With GGA-PBEsol, we obtain for trigonal CdTiSO6 [#149] a unit cell volume (9 atoms) of 96.73 Å³. Calculations on tetragonal ordered Ga0.2Al0.8As [#119] with r²SCAN yield a unit cell volume of 457.2 Å³ and a number of atoms in the cell of 20. With HISS, we obtain for orthorhombic ordered Si0.5Ge0.25Sn0.25 [#25] a unit cell volume of 189.1 Å³ and a number of atoms in the cell of 8. Calculations on monoclinic MnI2·2H2O [#12] with r²SCAN+U+rVV10 yield a unit cell volume of 313.0 Å³ and a number of formula units Z of 2. With r²SCAN+SOC, we obtain for tetragonal TaWSi2As2 [#99] a unit cell volume (Z = 1) of 94.24 Å³ and a volume per atom of 15.71 Å³. With r²SCAN+D4, we obtain for tetragonal ScAu2 [#139] a unit cell volume (Z = 2) of 108.7 Å³ and a volume per atom of 18.11 Å³. Calculations on MgZn7SeTe7 [Pmm2] with optPBE-vdW yield a unit cell volume (16 atoms) of 474.5 Å³ and a volume per atom of 29.65 Å³. With GGA-PBEsol, we obtain for hexagonal Hf2Mn3Al [#194] a unit cell volume of 169.8 Å³ and a number of atoms in the cell of 12. Calculations on UAu2 [P6/mmm] with r²SCAN (remark: not the ground state; doubtful: it relaxed to a cell whose proportions differ from the given one's by over 8%) yield a unit cell volume of 63.19 Å³ and a number of atoms in the cell of 3. With r²SCAN, we obtain for hexagonal HfZrTiMo3 [#187] a unit cell volume (Z = 2) of 217.3 Å³. Calculations on berndtite (SnS2) [#164] with r²SCAN+rVV10 yield a unit cell volume of 69.24 Å³, a number of formula units Z of 1 and a volume per atom of 23.08 Å³. With GGA-PBE, we obtain for W2Ni3Si [R-3m] a unit cell volume (hexagonal axes, 18 atoms) of 221.2 Å³. With GGA-PBEsol, we obtain for SrFe2ZrO6 [P4/mmm] a unit cell volume (10 atoms) of 102.2 Å³. With RPBE+D3, we obtain for hexagonal ZnGeN2 [#187] a unit cell volume (Z = 1) of 52.09 Å³ and a volume per atom of 13.02 Å³. Calculations on orthorhombic Ag2BiSbSe4 [#67] with PET-MAD-S 1.6 (machine-learned potential) yield a unit cell volume of 785.9 Å³, a number of formula units Z of 4 and a volume per atom of 24.56 Å³. Calculations on monoclinic HfZrSe2Te2 [#8] with optPBE-vdW yield a unit cell volume of 351.1 Å³ and a number of formula units Z of 2.